Calculated properties

When Y2CuAuO4 (P-6m2, No. 187) is calculated with r2SCAN, the strongest infrared line is 333 cm-1, the strongest infrared line's intensity is 2649 km/mol, the total infrared intensity is 4759 km/mol and the highest polar longitudinal frequency is 729 cm-1.
When Sr4Ca3CdCo4(PO4)8 (P1) is calculated with r²SCAN+U, the formation energy is -2.74 eV/atom.
When cubic HfN(100) on monoclinic LuNbO4(010) is calculated with r²SCAN+rVV10 with HSE06 band edges (remark: this method failed a lab check: a barrier's change between two metals on one substrate), the electron barrier is 0.79 eV and the hole barrier is 4.41 eV.
When NbV3S10 (Pm, No. 6) is calculated with rVV10, the highest zone-centre vibration of the computed cell is 544.1 cm⁻¹ and the energy of mixing from V2S5 and Nb2S5 in the P21/m structure is 9.230 meV/atom.